Computed values

[LDA] YGaN2 (P-4m2): effective mass of electrons = 0.22 m_0
[r²SCAN+rVV10] YAl2AsSe6 (P1): ΔE vs. competing phases = 40 meV/atom
[r2SCAN] LiLa2ReO6 (P2_1/c): density = 7.53 g/cm³, ΔE vs. competing phases = 35 meV/atom, cohesive energy = 6.26 eV/atom
[r2SCAN] AgScO2 (P6_3/mmc), in the unit cell of AgGaO2: effective mass of electrons = 0.56 m_0
[PBEsol] C (Fd-3m), at 20 GPa: calculated energy band gap = 4.13 eV; vs measured: C (diamond, Fd-3m): band gap 5.47 eV (undoped)
[PBE] Ba2Mg(BO3)2 (R-3m): density = 4.90 g/cm³, ΔE vs. competing phases = -8 meV/atom, cohesive energy = 6.08 eV/atom
[self-consistent phonons (a learned potential corrected by PBEsol, on DFT's structure as the potential relaxed it when warm)] Cs2SeF6 (Fm-3m), temperature: 300: static frequency of the softest superlattice mode at room temperature from SCPH using an interatomic potential corrected to PBEsol = 19 1/cm, static frequency of the softest cell-doubling phonon at room temperature (SCPH, PBEsol-corrected potential) = 23 1/cm, static frequency of the lowest zone-centre optic mode at room temperature from SCPH using a potential corrected to PBEsol = 45 1/cm, lattice anharmonicity σ from SCPH at room temperature, structure optimised using a machine-learned force field with a PBEsol correction = 0.35, V(300 K) from SCPH with a PBEsol-corrected MLIP = 22.17 Å^3/atom, vibrational free energy at room temperature (SCPH, PBEsol-corrected ML potential) = -35.5 meV/atom
[SCAN] CsKPdF6 (F-43m), in the unit cell of CsKNiF6: calculated Eg (direct) = 2.919 eV
[r²SCAN] Al-doped 4H-SiC (N_Al = 10^20.15 cm⁻³, T_growth = 2200 °C, anion share = 1): log10 of the p-type carrier density in 1/cm³ = 19.66, acceptor level EA = 0.160 eV, supersaturation of the dopant = -0.535 eV
[r²SCAN+rVV10] PbFCl-type CaBrF: magnetic moment per atom = 0.00 μ_B/atom
[optB88-vdW] NaCuO2 (C2/m): calculated Eg (direct) = 1.061 eV
[r²SCAN+U] Cs2MnO3 (Cmcm): density = 4.86 g/cm³
[PBEsol] SnPtS2Se2 (Pm), freestanding sheet, 2 layers thick (remark: doubtful: it includes the strain energy of another functional's geometry): cleavage energy = 0.15 J/m2
[PBE+D3(BJ)] α-SnO, freestanding sheet, 4 layers thick: cleavage energy = 0.58 J/m2
[r2SCAN] HfVSi (I4/mmm): density = 8.99 g/cm³, ΔE vs. competing phases = 20 meV/atom, cohesive energy = 6.00 eV/atom, density of states at the Fermi energy = 0.46 per eV per atom
[G0W0@r²SCAN] Cs2SiH2Cl4 (I4/mmm), start: r²SCAN: lowest direct Eg^QP (G0W0 from r2SCAN) = 7.55 eV, smallest vertical gap minus band gap by single-shot GW on r2SCAN orbitals = 0.08 eV
[r2SCAN] NbPd2 (Immm): magnetic moment per atom = 0.00 μ_B/atom
[r²SCAN+U] FeAlO3 (R-3): shear elastic modulus = 118 GPa, Young's modulus = 303 GPa
[optB88-vdW] WReS2Se2 (P-6m2), pressurized to 6 GPa: magnetic moment per atom = 0.08 μ_B/atom
[HSE06] CuAlSbCl (Pmm2): volume = 25.8 Å^3/atom
[r2SCAN] Cr3AlC (Pm-3m): largest local moment = 1.98 μ_B, magnetic polarization J = 1.33 T, magnitude of the spin polarization at the Fermi level = 24 %, energetic preference for ferromagnetism over the lowest-lying alternative ordering = 6 meV per magnetic atom
[HSE06] PaCl4F (Cc): calculated Eg^dir = 3.90 eV
[r²SCAN+rVV10] TlCl (Cmcm): bulk modulus B = 24 GPa; vs measured: TlCl (Pm-3m): bulk modulus 23.5 GPa
[r²SCAN+U+rVV10] K3TiCl6 (P2_1/c): formation energy per atom = -2.16 eV/atom